## wurtzite zinc oxide (P63mc, hexagonal), Li replacing Zn next to Na replacing Zn (LiZn–NaZn)
PBE0 results
remark: Li_Zn probably holds its hole too weakly here; a level of Na_Zn may be missing
binding energy (positive if they attract) (Li_Zn(-1) + Na_Zn(-1) → Li_Zn–Na_Zn(-2)): -0.53 eV

## monoclinic zirconia, C replacing O next to Cl replacing O (CO–ClO)
hybrid DFT (HSE06) results
remark: the host may rearrange around C_O–Cl_O(+7); C_O–Cl_O(+7) may not be converged; C_O(+6) may not be converged; the host may rearrange around Cl_O(+3); a level of C_O–Cl_O may be missing
binding energy (positive if they attract) (Fermi level at the host's own trapped hole's level): -0.97 eV

## HfO2 (Pca21), F on O's site next to Mg on Hf's site
hybrid DFT (HSE06) results
binding energy (positive if they attract) (Fermi level at mid-gap): 0.92 eV

## ordered Hf0.5Zr0.5O2 (Pc, monoclinic), La replacing Hf next to Sc replacing Hf (LaHf–ScHf), an ordered alloy
hybrid DFT (HSE06) results
remark: the host may rearrange around La_Hf–Sc_Hf(+2); the host may rearrange around La_Hf(+2); the host may rearrange around Sc_Hf(+1)
binding energy (positive if they attract) (Fermi level at the host's own trapped hole's level): 0.90 eV

## monoclinic IGZO (P2/m, monoclinic), Al replacing Ga next to Mg replacing Zn (AlGa–MgZn), an ordered alloy
DFT (r2SCAN) results
binding energy (positive if they attract) (Al_Ga(0) + Mg_Zn(0) → Al_Ga–Mg_Zn(0)): 0.01 eV

## zinc blende indium phosphide (F-43m, cubic), Se replacing P next to Se replacing P (SeP–SeP)
DFT (r2SCAN) results
binding energy (positive if they attract) (Se_P(+1) + Se_P(+1) → Se_P–Se_P(+2)): -0.28 eV

## cubic calcium fluoride, Y replacing Ca next to Y replacing Ca (YCa–YCa)
PBE0 results
remark: the host may rearrange around Y_Ca–Y_Ca(-1); the host may rearrange around Y_Ca(-1)
binding energy (positive if they attract) (Y_Ca(-1) + Y_Ca(0) → Y_Ca–Y_Ca(-1)): 1.12 eV

## cubic boron nitride (F-43m, cubic), Be replacing B next to O replacing N (BeB–ON)
hybrid DFT (HSE06) results
binding energy (positive if they attract) (Be_B(-1) + O_N(+1) → Be_B–O_N(0)): 1.54 eV

## hafnon (hafnium silicate), F replacing O next to N replacing O (FO–NO)
DFT (r2SCAN) results
remark: the host may rearrange around F_O–N_O(-2); the host may rearrange around F_O(-1)
binding energy (positive if they attract) (F_O(-1) + N_O(-1) → F_O–N_O(-2)): -0.18 eV

## cubic yttrium oxide, Y vacancy next to the H interstitial (V_Y–H_i)
PBE0 results
remark: the host may rearrange around v_Y–H_i(+2); the host may rearrange around v_Y(+1)
binding energy (positive if they attract) (v_Y(+1) + H_i(+1) → v_Y–H_i(+2)): 0.96 eV

## zircon-type ZrSiO4, oxygen–silicon divacancy (VO–VSi)
hybrid DFT (HSE06) results
remark: v_O–v_Si can rearrange into a lower defect; v_Si can rearrange into a lower defect
binding energy (positive if they attract) (Fermi level at mid-gap): 5.58 eV
binding energy (positive if they attract) (Fermi level at the host's own trapped electron's level): -0.70 eV

## alpha-Al2O3 (R-3c), Hf on Al's site next to Zr on Al's site
hybrid DFT (HSE06) results
remark: some electrons of Hf_Al–Zr_Al(-3) may be the host's own; some electrons of Hf_Al(-2) may be the host's own
binding energy (positive if they attract) (Fermi level at the conduction band's bottom): 1.81 eV

## diamond cubic Si (Fd-3m), Zn on Si's site next to interstitial C
hybrid DFT (HSE06) results
remark: Zn_Si–C_i(0) can rearrange into a lower defect; Zn_Si–C_i(0) has rearranged away from the named sites; the host may rearrange around Zn_Si–C_i(0); Zn_Si–C_i can rearrange into a lower defect
binding energy (positive if they attract) (Fermi level at mid-gap): 1.48 eV
binding energy (positive if they attract) (between neutral defects): 1.74 eV

## monoclinic gallium oxide, S replacing O next to interstitial Ga (S_O–Ga_i)
hybrid DFT (HSE06) results
remark: S_O–Ga_i(+3) may not be converged
binding energy (positive if they attract) (S_O(0) + Ga_i(+3) → S_O–Ga_i(+3)): 0.36 eV

## 4H-silicon carbide, B replacing Si next to the O interstitial (B_Si–O_i)
DFT (r2SCAN) results
remark: B_Si–O_i can rearrange into a lower defect
binding energy (positive if they attract) (B_Si(-1) + O_i(+1) → B_Si–O_i(0)): 1.82 eV
binding energy (positive if they attract) (B_Si(-1) + O_i(0) → B_Si–O_i(-1)): 1.13 eV

## quartz (silica) (P3221, trigonal), C replacing Si next to Mg replacing Si (CSi–MgSi)
PBE0 results
remark: C_Si–Mg_Si can rearrange into a lower defect; the host may rearrange around Mg_Si(0)
binding energy (positive if they attract) (C_Si(0) + Mg_Si(0) → C_Si–Mg_Si(0)): 1.53 eV

## 2H-molybdenum disulfide, N replacing S next to Re replacing Mo (NS–ReMo)
hybrid DFT (HSE06) results
remark: the donor level of Re_Mo is probably too deep
binding energy (positive if they attract) (Fermi level at mid-gap): 0.53 eV
binding energy (positive if they attract) (between neutral defects): 1.25 eV

## wurtzite aluminum nitride (P63mc, hexagonal), O replacing N next to interstitial N (O_N–N_i)
PBE0 results
remark: O_N–N_i(+3) is lower with its parts further apart; the host may rearrange around O_N–N_i(+3)
binding energy (positive if they attract) (O_N(+1) + N_i(+2) → O_N–N_i(+3)): -1.58 eV

## hexagonal gallium nitride, B replacing Ga next to Li replacing Ga (BGa–LiGa)
hybrid DFT (HSE06) results
binding energy (positive if they attract) (B_Ga(0) + Li_Ga(0) → B_Ga–Li_Ga(0)): 0.53 eV
binding energy (positive if they attract) (B_Ga(0) + Li_Ga(-1) → B_Ga–Li_Ga(-1)): 0.41 eV
binding energy (positive if they attract) (B_Ga(0) + Li_Ga(-2) → B_Ga–Li_Ga(-2)): 0.19 eV

## rutile tin dioxide (P42/mnm, tetragonal), Sb replacing Sn next to the Sn vacancy (SbSn–VSn)
hybrid DFT (HSE06) results
remark: Sb_Sn–v_Sn can rearrange into a lower defect; v_Sn(-4) may not be converged; v_Sn can rearrange into a lower defect
binding energy (positive if they attract) (Fermi level at the conduction band's bottom): 1.98 eV

## zinc blende cadmium telluride, P replacing Te next to P replacing Te (PTe–PTe)
DFT (r2SCAN) results
binding energy (positive if they attract) (P_Te(-1) + P_Te(-1) → P_Te–P_Te(-2)): -0.32 eV